When triclinic Ba$_{9}$Nb$_{2}$O(CN$_{2}$)N$_{8}$ (P-1) is calculated with r2SCAN+rVV10, the cell volume is 930.1 Å³ and the number of formula units Z is 2.

We ran DFT-PBEsol on rhombohedral EuCd (R-3m) and found that its volume of the conventional unit cell (hexagonal axes, Z = 3) is 178.7 Å³ and its volume per atom is 29.78 Å³.

We ran DFT-r2SCAN on orthorhombic Ti$_{4}$MnInGa$_{2}$ (Pmmm) and found that its volume of the unit cell (8 atoms) is 132.9 Å³.

We ran r2SCAN+rVV10 on tetragonal RbTbS$_{2}$ (I4/mcm) and found that its unit cell volume (16 atoms) is 461.3 Å³ and its volume per atom is 28.83 Å³.

We ran DFT-r2SCAN on tetragonal VO$_{2}$ (I4/m) and found that its volume of the unit cell is 287.5 Å³ and its number of atoms in the cell is 24.

When orthorhombic Zr$_{8}$N$_{9}$ (Cmcm) is calculated with DFT-r2SCAN, the cell volume V (Z = 4) is 827.6 Å³.

We ran DFT-PBEsol on Ga₂AlInSb₃As (Pm, monoclinic) and found that its cell volume V (8 atoms) is 229.4 Å³ and its volume per atom is 28.68 Å³.

When orthorhombic TmCuS$_{2}$ (Pnma) is calculated with DFT-r2SCAN, the volume of the unit cell (Z = 4) is 319.8 Å³.